First-principles data

According to DFT-r2SCAN, SnZn<sub>3</sub>Ag<sub>4</sub>Sr<sub>2</sub> in P-4m2 has a states at Fermi level with spin-orbit coupling of 0.43 per eV per atom. At the r²SCAN+rVV10 with HSE06 band edges level, the Y<sub>Th</sub> defect in ThBaBr<sub>6</sub> in Pmma (remark: further charges may be stable) shows an emission width at 300 K (electron capture at charge 0) of 0.57 eV. At the DFT-r2SCAN level, BeB9O13(OH)3 in P1 shows a density of 2.94 g/cm³, an energy above competing phases of 31 meV/atom and a cohesive energy of 6.19 eV/atom. According to DFT-r2SCAN, the (010) face of TiCaN<sub>2</sub> in Pmmn (TiCaN2 termination above TiCaN2) has an outer atoms move out from slab middle (Ca) of -0.30 Å and an outer atoms move out from slab middle (Ti) of -0.07 Å. At the RPA@r²SCAN level, AlZn<sub>2</sub>Nb in P4/mmm (remark: doubtful: it includes the strain energy of another functional's geometry) shows a formation energy of -0.30 eV/atom. According to DFT-r2SCAN, GaMn<sub>3</sub>C<sub>2</sub> in P6<sub>3</sub>/mmc has a states at the Fermi level per eV per atom of its element (Mn 3d) of 0.26, a states at the Fermi level per eV per atom of its element (Ga 4s) of 0.016, a states at the Fermi level per eV per atom of its element (Ga 4p) of 0.13 and a states at the Fermi level per eV per atom of its element (C 2p) of 0.077. At the DD-RSH-CAM level, Se on P's site in AgIn3P2Se2 in P-4m2 shows a transition level above valence band (+1/0) of 1.14 eV and a transition level below conduction band (+1/0) of 0.01 eV. According to DFT-r2SCAN, Zn<sub>3</sub>AgSr<sub>3</sub> in C2/m has a mean Bader charge (Sr) of 1.26 e, a mean Bader charge (Ag) of -0.96 e and a mean Bader charge (Zn) of -0.94 e. At the DFT-r2SCAN level, PbCdSe<sub>2</sub>O<sub>6</sub> in R-3 shows a mean Bader charge (Pb) of 1.55 e, a mean Bader charge (Cd) of 1.36 e, a mean Bader charge (Se) of 1.98 e and a mean Bader charge (O) of -1.15 e. At the DFT-PBEsol level, B5N4As in I-4 shows a transverse speed of sound in a polycrystal of 7.982 km/s and an elastic Debye temperature of 1350 K. According to DFT-r2SCAN, Sr5CaMg6 in Immm has a states at the Fermi level of 0.84 per eV per atom. At the DFT-r2SCAN level, PdV<sub>12</sub>Si<sub>3</sub> in Pmmm shows a formation energy of -0.41 eV/atom.